Computed values

Compound	Symmetry	Case	Theory	Remark	Result
ordered AuIn₀.₅Ga₁.₅	P1̄	-	DFT-r2SCAN	-	density of states at the Fermi level 0.32 per eV per atom
BaPtRuO6	P312	-	DFT-r2SCAN	-	volume per atom 15.1 Å³/atom
Sc₆FeCo₅	Immm	-	DFT-r2SCAN	metallic, and in good metals electrons carry most of the heat	bulk/shear modulus ratio 1.68; longitudinal acoustic velocity 5.67 km s⁻¹; transverse elastic wave velocity vt 3.26 km s⁻¹; average elastic wave velocity vm 3.63 km s⁻¹; θ_Debye 431 K; theoretical minimum κL 1.1 W/(m·K)
ferroelectric LiNbO3	R3c	Ce on Li's site, in the growth that favours it most	r2SCAN with HSE06 band edges	further charges may be stable	E_form at the VBM (q = +4) -9.11 eV; E_form at the VBM (q = +3) -9.34 eV; E_form at the VBM (q = +2) -6.16 eV
HfS₃(001) grown on MgF₂(110)	-	-	r2SCAN+rVV10	-	work of separation per unit area 0.213 J m-2; shortest interatomic distance across the interface 2.91 angstrom; dipole potential step across the interface -0.0110 eV
AgSn2As3	Cc	(010) surface	RPBE	relaxed again to a volume 9% larger than its try's	CO adsorption energy (RPBE) 0.00 eV; COOH adsorption energy (RPBE) -0.29 eV; difference in adsorption energies ΔΔE_ads(CO − COOH) at the RPBE level 0.29 eV
BaTaO₃	Pm3̄m	-	DFT-r2SCAN	-	frequency-pressure slope of the highest phonon mode 7.2 cm-1/GPa; Gruneisen parameter of the highest phonon mode 2.54; smallest Gruneisen parameter of phonon modes at 50 cm-1 and above 0.58; B 195 GPa
Fe₅Zn	Cmmm	-	MACE-MPA-0 (machine-learned potential)	without LO-TO splitting	highest optical phonon frequency at Γ 275 cm-1
Mg₂Zn₃SeS₄	I4̄m2	F atom occupying a S lattice site, 4f site at (0, 0.5, 0.64)	r2SCAN with HSE06 band edges	-	(1−/1+) CTL above the VBM 2.80 eV; (1−/1+) CTL below the CBM 0.73 eV
GeVF₄	Pmn2₁	-	r2SCAN+SOC	-	orbital magnetic moment of vanadium with spins along the a axis -0.030 Bohr magnetons; mL(V) with spins along the c direction -0.030 Bohr magnetons
Ge/Si₁₋ₓGeₓ (x = 0.96875) heterojunction, coherently strained to (001)-oriented Ge	-	-	HSE06+SOC	-	Ec(Si₀.₀₃₁₂₅Ge₀.₉₆₈₇₅) - Ec(Ge) -0.00290 eV; Ev(Ge) - Ev(Si₀.₀₃₁₂₅Ge₀.₉₆₈₇₅) 0.0199 eV; calculated bandgap of Ge 0.716 eV; calculated bandgap of Si₀.₀₃₁₂₅Ge₀.₉₆₈₇₅ 0.733 eV
NaLaPt₂O₆	P2₁/m	-	DFT-r2SCAN	-	calculated Eg^dir 1.55 eV
Mn₁₄FeGa	Cmmm	-	DFT-r2SCAN	-	bulk modulus B0 86 GPa
Cu2CdSnS4	Pmn21	-	DFT-r2SCAN	-	density-of-states mass of conduction electrons 0.096 m₀; effective conduction band density of states (300 K) 7.4e+17 per cm³; splitting between the lowest and second-lowest conduction bands 0.69 eV; hole eff. mass 1.3 m₀; valence-band density-of-states effective mass 1.8 m₀; valence band effective density of states Nv at 300 K 6e+19 per cm³
C13H11ClO4	P-1	-	r2SCAN+rVV10	-	Vzz at the Cl nucleus 34.4 ×10²¹ V/m²; quadrupole asymmetry parameter for chlorine 0.08; Cl quadrupolar coupling constant CQ (absolute value) 67.9 MHz; position of the highest-frequency peak in the chlorine NQR spectrum 34.0 MHz
Zr5Pb3Te	P63/mcm	-	vdW-DF2	-	density of electronic states g(E) within roughly 0.4 eV on either side of the Fermi level 0.537 states/eV per atom